{"compound": "orthorhombic Al1 F6 Rb1 V1", "space_group": "Imma", "method": "HSE06", "maximum absolute site-projected moment within V spheres [μB]": 2.27}
{"compound": "monoclinic O6 Si2 Sr1 V1", "space_group": "C2/c", "method": "HSE06", "maximum absolute site-projected moment within V spheres [μB]": 2.27}
{"compound": "monoclinic C10H10Br4Cl2CuN2", "space_group": "C2/c", "method": "HSE06", "maximum absolute site-projected moment within Cu spheres [μB]": 0.60}
{"compound": "rhombohedral Cl6 Re1", "space_group": "R-3", "method": "HSE06", "maximum absolute site-projected moment within Re spheres [μB]": 0.62}
{"compound": "BaFeCr2O8", "space_group": "P-1", "method": "HSE06", "maximum absolute site-projected moment within Fe spheres [μB]": 3.46}
{"compound": "trigonal Al1 Ba2 F11 Mn2", "space_group": "P32", "method": "HSE06", "maximum absolute site-projected moment within Mn spheres [μB]": 4.18}
{"compound": "monoclinic Mg2 Ni9 O13", "space_group": "C2/m", "method": "HSE06", "maximum absolute site-projected moment within Ni spheres [μB]": 1.68, "maximum absolute site-projected moment within O spheres [μB]": 0.11}
{"compound": "monoclinic Ce1 I8 Mn2", "space_group": "C2/m", "method": "HSE06", "maximum absolute site-projected moment within Mn spheres [μB]": 4.50, "maximum absolute site-projected moment within Ce spheres [μB]": 0.10}